First-principles data

## In4Se3 (010) covered by AlB2-type YSi2 (10-10)
r2SCAN+rVV10 results
remark: this method failed a lab check: work of separation
interface separation energy: 0.51 J/m2

## bilayer VRhTe4
r2SCAN+rVV10 results
remark: this method failed a lab check: work of separation
separation work: 0.428 J/m2

## V (110)–LaAlO3 (10−10) interface
r2SCAN+rVV10 results
remark: the interface didn't stay intact; this method failed a lab check: a work of adhesion's change between two substrates
work of interfacial separation per unit area: 2.17 J/m2
adhesion work (no more than twice the surface energy of the metal): 2.17 J/m2
wetting angle θ: 105 degrees

## YN (100) covered by Sr3SiO (100)
r2SCAN+rVV10 results
interface separation energy: 0.542 J/m2
minimum distance across the interface d_min: 2.73 Å
dipole-induced potential shift at the interface: -0.583 eV

## PbSe (110) covered by NaMgF3 (001)
r2SCAN+rVV10 results
interface separation energy: 0.35 J/m2
minimum distance across the interface d_min: 2.77 Å
dipole-induced potential shift at the interface: -0.06 eV

## R32 Ni3Se2(01-12) on R-3m B(11-20)
r2SCAN+rVV10 results
remark: this method failed a lab check: work of separation
interface separation energy: 2.41 J/m2

## Cu (111) covered by NdGa2 (0001)
r2SCAN+rVV10 results
interface separation energy: 2.77 J/m2
minimum distance across the interface d_min: 2.55 Å
contact potential difference Φ(NdGa2) − Φ(Cu): -0.870 eV

## Nb4O5 (101) covered by TiSe (10-10)
r2SCAN+rVV10 results
interface separation energy: 1.48 J/m2
minimum distance across the interface d_min: 1.88 Å
contact potential difference Φ(TiSe) − Φ(Nb4O5): -0.0835 eV

## TiAl(101) on YF3(111) (β-YF3 structure)
r2SCAN+rVV10 results
remark: this method failed a lab check: a work of adhesion's change between two substrates
work of interfacial separation per unit area: 0.89 J/m2
adhesion work (no more than twice the surface energy of the metal): 0.89 J/m2
wetting angle θ: 124 degrees

## Bi2Se3 (0001) covered by GaS (0001)
r2SCAN+rVV10 results
interface separation energy: 0.213 J/m2
minimum distance across the interface d_min: 3.46 Å
dipole-induced potential shift at the interface: -0.0625 eV

## Pd (111)–β-gallia-type Ga2O3 (100) interface
r2SCAN+rVV10 results
remark: this method failed a lab check: a work of adhesion's change between two substrates
work of interfacial separation per unit area: 0.99 J/m2
adhesion work (no more than twice the surface energy of the metal): 0.99 J/m2
wetting angle θ: 118 degrees

## SrRuO3 (100) covered by Mg (0001)
r2SCAN+rVV10 results
interface separation energy: 2.55 J/m2
minimum distance across the interface d_min: 1.93 Å
contact potential difference Φ(Mg) − Φ(SrRuO3): -1.07 eV